First-principles data

compound, functional, result
Fm-3m PtIn2(111) on Fm-3m K2SnCl6(111), r2SCAN+rVV10, shortest film–substrate distance 2.55 angstrom; dipole-induced potential shift at the interface -0.266 eV
"ThSiO₄(110) with a Pd(100) overlayer, fit 2", r2SCAN+rVV10, shortest film–substrate distance 2.08 angstrom; dipole-induced potential shift at the interface 0.372 eV
PbS(100) with a ZrSiSe(001) overlayer, r2SCAN+rVV10, shortest film–substrate distance 3.26 angstrom; dipole-induced potential shift at the interface 0.51 eV
Ta₃N₅(001) with a CoPt(100) overlayer, r2SCAN+rVV10, shortest film–substrate distance 1.90 angstrom; dipole-induced potential shift at the interface 0.82 eV
Ba₂In₂O₅(100) with a Te(101̄0) overlayer, r2SCAN+rVV10, shortest film–substrate distance 1.92 angstrom
SiO₂(001) [I4̄2d] with a BaSe(100) overlayer, r2SCAN+rVV10, shortest film–substrate distance 2.27 angstrom; dipole-induced potential shift at the interface -3.14 eV
cubic CuI(110) with a HfC(100) overlayer, r2SCAN+rVV10, shortest film–substrate distance 1.91 angstrom; dipole-induced potential shift at the interface -0.712 eV
ThRh₃(110) with a Bi₂Ir₂O₇(110) overlayer, r2SCAN+rVV10, shortest film–substrate distance 2.09 angstrom
P63/mmc PtSb(10-10) on P213 RuSi(110), r2SCAN+rVV10, shortest film–substrate distance 2.37 angstrom; dipole-induced potential shift at the interface -0.52 eV
monoclinic HfO₂(101̄) with a PtSe₂(0001) overlayer, r2SCAN+rVV10, shortest film–substrate distance 2.59 angstrom; dipole-induced potential shift at the interface -0.212 eV
BaWO₄(001) with a NiSb(101̄1) overlayer, r2SCAN+rVV10, shortest film–substrate distance 1.94 angstrom; dipole-induced potential shift at the interface 0.825 eV
Ba₃As₁₄(010) with a TaP(001) overlayer, r2SCAN+rVV10, shortest film–substrate distance 2.56 angstrom